According to AMSET without the carriers' screening of phonons (r2SCAN's bands fitted to HSE06's, with spin-orbit coupling), SrY2O4 [Pnma] has a relative contribution of polar optical phonons to electron scattering in the pure crystal at 900 K of 100 %, an AMSET n-type PF_best/PF_worst at 900 K and the optimal doping for the best axis of 4.4, an n-type PF_max at 900 K (AMSET, best axis) of 3.5 μW/(cm K²), an n-type electrical conductivity from AMSET at a carrier density of 10¹⁹ cm⁻³ and T = 900 K of 4 S/cm and an electron drift mobility μ computed using AMSET at a carrier density of 10¹⁹ cm⁻³ and 900 K of 3 cm2/V·s.